Computed values

According to DFT (PBEsol), MoNb (Imma) has a unit-cell volume (Z = 4) of 130.1 Å³.
According to PET-MAD-S 1.6 (machine-learned potential), InN8Sc3Y4 (P2/m) has a volume of the unit cell of 210.4 Å³ and a number of formula units Z of 1.
At the r2SCAN+D3(BJ) level, SbGaSeTe2 (R3m) shows a cell volume (hexagonal axes, Z = 3) of 421.7 Å³ and a volume per atom of 28.12 Å³.
According to HSE06+D3, hexagonal GaMnPt has a volume of the unit cell of 88.14 Å³, a number of atoms in the cell of 6 and a volume per atom of 14.69 Å³.
At the DFT (r2SCAN) level, As2BaNiV (I-4m2) shows a cell volume V of 212.3 Å³ and a number of atoms in the cell of 10.
At the hybrid DFT (HSE06) level, C4Cr6HfN4Ti (P-1) shows a cell volume V of 140.4 Å³, a number of formula units Z of 1 and a volume per atom of 8.772 Å³.
At the AM05 level, CCrV (P3m1) shows a conventional cell volume of 29.94 Å³ and a number of formula units Z of 1.
At the optPBE-vdW level, AgPt4 (C2/m) shows a volume of the conventional unit cell (10 atoms) of 161.8 Å³.
At the r2SCAN+D4 level, Br6Li3Mo (R3m) shows a cell volume (hexagonal axes, Z = 6) of 1538 Å³ and a volume per atom of 25.63 Å³.
At the DFT (PBEsol) level, Br2CdCl2KRb (Cmcm) shows a conventional cell volume (Z = 4) of 886.2 Å³.
At the PET-OMAD-S (machine-learned potential) level, BaSrTi2O6 (Amm2) shows a unit cell volume (20 atoms) of 245.1 Å³.
At the r2SCAN+rVV10 level, Ge4SeTe3 (R3m) shows a volume of the conventional unit cell (hexagonal axes, 24 atoms) of 627.1 Å³.
At the MACE-MPA-0 (machine-learned potential) level, Ge3Ti (Cmcm) shows a volume of the conventional unit cell (16 atoms) of 268.2 Å³.
At the r2SCAN+rVV10 level, KLiTe (P4/nmm) shows a cell volume of 177.2 Å³ and a number of atoms in the cell of 6.
According to hybrid DFT (HSE06), CaGaAlS4 (P4/nbm) has a conventional cell volume (Z = 2) of 310.0 Å³.
At the MACE-MPA-0 (machine-learned potential) level, orthorhombic antiperovskite AsCa3N shows a unit cell volume of 431.5 Å³ and a number of atoms in the cell of 20.
According to SevenNet-0 (machine-learned potential), Al5Ta3 (Cmmm) has a volume of the conventional unit cell of 263.9 Å³, a number of atoms in the cell of 16 and a volume per atom of 16.50 Å³.
At the PET-OMAD-S (machine-learned potential) level, LaGa3 (Pmmn) shows a cell volume V (Z = 2) of 164.5 Å³.
At the hybrid DFT (HSE06) level, Ca4FeNi2C5 (C2/m) (remark: not the ground state; doubtful) shows a volume of the unit cell of 387.7 Å³ and a number of atoms in the cell of 24.
At the DFT (r2SCAN) level, N5Sb3 (C2/c) shows a unit cell volume of 549.8 Å³ and a number of atoms in the cell of 32.
According to r2SCANh, Lu3SbO7 (Cmcm) has a unit cell volume of 552.2 Å³, a number of atoms in the cell of 44 and a volume per atom of 12.55 Å³.
At the vdW-DF-cx level, BaCa2O5Sr2 (C2/m) shows a unit-cell volume (20 atoms) of 330.4 Å³.
At the DFT (LDA) level, A15 IrV3 shows a volume of the conventional unit cell of 103.8 Å³ and a number of atoms in the cell of 8.
At the DFT (LDA) level, CSScY (P6_3mc) shows a volume of the unit cell of 129.8 Å³ and a number of atoms in the cell of 8.
According to PET-OMAD-S (machine-learned potential), gold(I) bromide (F-43m) has a unit cell volume of 226.3 Å³, a number of formula units Z of 4 and a volume per atom of 28.29 Å³.
At the r2SCAN+D3(BJ) level, S4SnTi (C2/m) shows a volume of the unit cell of 255.4 Å³ and a number of atoms in the cell of 12.
According to DFT (r2SCAN), BiSnTa3W13 (I4mm) has a unit cell volume (Z = 2) of 635.4 Å³.
According to SevenNet-0 (machine-learned potential), Ir2Mg3Pd (Cmmm) has a volume of the conventional unit cell of 185.4 Å³ and a number of atoms in the cell of 12.
According to PBE+U, BiCo2Li3O6 (C2/m) has a conventional cell volume of 248.4 Å³ and a number of atoms in the cell of 24.
According to hybrid DFT (HSE06), AgCl6Fr2Sc (Fm-3m) has a unit cell volume (Z = 4) of 1195 Å³.
At the DFT (PBE) level, ThUB8 (Cmmm) shows a volume of the conventional unit cell of 414.0 Å³ and a number of formula units Z of 4.
According to BEEF-vdW, B4ScTi2 (Immm) has a volume of the conventional unit cell of 144.7 Å³ and a number of atoms in the cell of 14.